At the r2SCAN meta-GGA level, Ti2PN (P63/mmc, #194) shows a total magnetic moment of 0.00 μB per formula unit.
At the optB88-vdW level, ferrous pyrophosphate (C2/m, #12) (remark: other calculations of this phase find no net moment) shows a total magnetic moment of 8.00 μB per formula unit.
At the r²SCAN+rVV10 level, KGdTeSe (R3m, #160) shows a total magnetic moment of 0.00 μB per formula unit.
At the r²SCAN+D3 level, orthorhombic iridium monosilicide shows a total magnetic moment of 0.00 μB per formula unit.
According to HSE06 hybrid DFT, Mo3VS7Se (P3m1, #156) (remark: another spin order may be lower) has a total magnetic moment of 1.03 μB per formula unit.
At the r2SCAN meta-GGA level, Zr2Nb2C3 (R-3m) shows a total magnetic moment of 0.00 μB per formula unit.
According to DFT (PBE), FePtLiNi (Pmmm, #47) (remark: another spin order may be lower) has a total magnetic moment of 3.95 μB per formula unit.
According to r2SCAN meta-GGA, MgInZrN3 (P21, #4) has a total magnetic moment of 0.00 μB per formula unit.